| Crystal | Symmetry | Functional | Result |
|---|---|---|---|
| SnTaBa2O6 | P4/mmm | MACE-MPA-0 (machine-learned potential) | volume of the unit cell 150.4 Å³; number of atoms in the cell 10 |
| kesterite SnZnCu2Se4 | - | DFT (r2SCAN) | conventional cell volume 369.9 Å³; number of formula units Z 2 |